Na2CaCoCl6 (R3) | r²SCAN+U | shortest Co–Cl distance 2.46 Å | shortest Ca–Cl distance 2.70 Å | shortest Na–Cl distance 2.72 Å
Pt₃Ag (No. 123) | r2SCAN | closest Ag–Ag contact distance 2.77 Å | closest Pt–Pt contact distance 2.77 Å
Rb₂BiPaO₆ (No. 225) | r2SCAN | shortest Bi–O distance 2.13 Å | shortest Pa–O distance 2.17 Å | shortest Rb–O distance 3.04 Å
GdYW₂Si₂C (No. 8) | r2SCAN | shortest W–C distance 2.01 Å | closest Si–Si contact distance 2.48 Å | shortest Y–C distance 2.61 Å | shortest Gd–C distance 2.63 Å
Zr₃Al (No. 59) | r2SCAN | closest Zr–Zr contact distance 3.01 Å | shortest Zr–Al distance 3.03 Å
BaPd₆Al₁₂ (No. 166) | r2SCAN | shortest Pd–Al distance 2.51 Å | shortest Ba–Al distance 3.36 Å
Ag₂ZnZr₂F₁₄ (No. 12) | r2SCAN | shortest Zr–F distance 2.00 Å | shortest Zn–F distance 2.01 Å | shortest Ag–F distance 2.02 Å
Y₂Ag₂Ge₃ (No. 63) | r2SCAN | closest Ge–Ge contact distance 2.44 Å | shortest Ag–Ge distance 2.57 Å | shortest Y–Ge distance 3.04 Å
BaScMgBi₂ (No. 119) | r²SCAN+rVV10 | shortest Mg–Bi distance 2.96 Å | shortest Sc–Bi distance 2.96 Å | shortest Ba–Bi distance 3.78 Å
NaFe₂Mo₂O₈(OH)·H₂O (No. 8) | r²SCAN+U | shortest O–H distance 0.98 Å | shortest Mo–O distance 1.73 Å | shortest Fe–O distance 2.05 Å | shortest Na–O distance 2.45 Å
La₃SbTe₂ (No. 71) | r²SCAN+rVV10 | shortest La–Sb distance 3.20 Å | shortest La–Te distance 3.24 Å
Ag₂PdO₂ (No. 12) | r2SCAN | shortest Pd–O distance 2.02 Å | shortest Ag–O distance 2.28 Å
EuFe₂Br₈ (No. 12) | r²SCAN+U+rVV10 | shortest Fe–Br distance 2.31 Å | shortest Eu–Br distance 2.95 Å
half-Heusler MnPtSb | r2SCAN | shortest Mn–Pt distance 2.69 Å | shortest Pt–Sb distance 2.69 Å
Y₂SCl₄ (No. 15) | r2SCAN | shortest Y–Cl distance 2.70 Å | shortest Y–S distance 2.74 Å
CrW2Te2Se4 (Pc) | r²SCAN+rVV10 | shortest W–Se distance 2.54 Å | shortest Cr–Te distance 2.66 Å